Computed values

compound	space group	theory	result
Hg2Pt2Ga	C2/c, no. 15	PBEsol	volume of the unit cell (Z = 4) 367.9 Å³
Cs5HBr4	I4/mmm, no. 139	r2SCAN+rVV10	conventional cell volume 902.4 Å³; number of atoms in the cell 20
LuCoIn4	P2/m, no. 10	PBE	cell volume 274.0 Å³; number of atoms in the cell 12; volume per atom 22.83 Å³
Cs4Au2PBi	Amm2, no. 38	PET-OMat-S+D3(BJ) (machine-learned potential)	unit cell volume (16 atoms) 621.1 Å³; volume per atom 38.82 Å³
AlInO3	C2/m, no. 12	PBE	cell volume 244.3 Å³; number of formula units Z 4
Ca3As2P	P-62m, no. 189	HISS+SOC	unit cell volume (Z = 2) 307.2 Å³
Rb2CaMgCl6	I4/m, no. 87	r2SCAN+rVV10	unit cell volume 538.0 Å³; number of formula units Z 2
scheelite-type HfSiO4	I4_1/a, no. 88	PET-OMat-S (machine-learned potential)	conventional cell volume (24 atoms) 237.0 Å³
FeSi2	Fmmm, no. 69	HSE06	volume of the conventional unit cell 296.3 Å³; number of atoms in the cell 24
Cd3SSeTe	Cc	PBEsol	unit cell volume 692.2 Å³; number of atoms in the cell 24; volume per atom 28.84 Å³
K2CaCdBiSb	I2_12_12_1, no. 24	PET-MAD-S 1.6 (machine-learned potential)	unit cell volume (Z = 4) 853.8 Å³
Rb2CaFeF6	I4/mmm, no. 139	r2SCAN+U	unit cell volume (20 atoms) 319.8 Å³